Calculations on trigonal PuZnAcO6 (P312, trigonal) with r2SCAN+U yield a magnetic moment of 0.1 μB/atom. With r²SCAN, we obtain for double perovskite RuLa2LiO6 (-2.4% (001) biaxial strain) a magnetic moment of 0.3 μB/atom. With r2SCAN+rVV10, we obtain for rhombohedral NbCO4 (R-3, rhombohedral) a magnetic moment of 0.0 μB/atom. Calculations on rhombohedral PuNaS2 (R-3m, rhombohedral) with r²SCAN yield a magnetic moment of 1.2 μB/atom. With PBEsol, we obtain for cubic MnNb3 (Pm-3n, cubic) (remark: the magnetic order is undecided) a magnetic moment of 0.0 μB/atom. Calculations on tetragonal AlAgNi6 (P4/mmm, tetragonal) with r²SCAN yield a magnetic moment of 0.4 μB/atom. Calculations on NiFe5(PO4)6 (P1) with r2SCAN+U yield a magnetic moment of 0.0 μB/atom. Calculations on GaMoSbO6 (P42nm) with r²SCAN yield a magnetic moment of 0.0 μB/atom. Calculations on monoclinic FeKS2 (C2/c, monoclinic) with r²SCAN yield a magnetic moment of 0.0 μB/atom. Calculations on monoclinic NiLa2SrTe5 (Cm, monoclinic) with r²SCAN yield a magnetic moment of 0.0 μB/atom. With r2SCAN+rVV10, we obtain for monoclinic In2Sc3KSe6 (C2/m, monoclinic) a magnetic moment of 0.0 μB/atom. Calculations on orthorhombic Ni2W (Immm, orthorhombic) with r²SCAN yield a magnetic moment of 0.0 μB/atom.